Crystal & Method & Remark & Calculated band gap (tail states included) [eV] \\
\hline
non-crystalline La–Si–Mg–Ti–O–N (14.8 at.% La, 14.8 at.% Si, 9 at.% Mg, 2.5 at.% Ti, 45.4 at.% O and 13.6 at.% N) & HSE & a learned potential made the glass & 3.922 \\
amorphous La56Si44 oxynitride with 27% N & HSE & a learned potential made the glass & 3.950 \\